Calculated properties

beta-cristobalite-type GeO2 (I-42d) / r2SCAN meta-GGA (remark: doubtful: two programs disagree under PBEsol) / unit cell volume 192.5 Å³ / number of atoms in the cell 12 / volume per atom 16.04 Å³
CuHgGaTe3 (Cm) / r²SCAN+rVV10 / unit cell volume 352.3 Å³ / number of atoms in the cell 12
β-silicon nitride / GFN1-xTB (tight binding) / unit cell volume (14 atoms) 158.6 Å³ / volume per atom 11.33 Å³
As2OS2 (P1) / r²SCAN+D3(BJ) / unit cell volume 206.8 Å³ / number of atoms in the cell 10